First-principles data

Within DFT-PBEsol, rhombohedral TlAsTe2 [R3m] (remark: without LO-TO splitting) is found to have an ω_max(Γ) of 175 cm⁻¹.

orthorhombic MnCo5Ga6 [Cmmm] was studied in PET-OMat-S (machine-learned potential) (remark: without LO-TO splitting), where its ω_max(Γ) equals 276 cm⁻¹.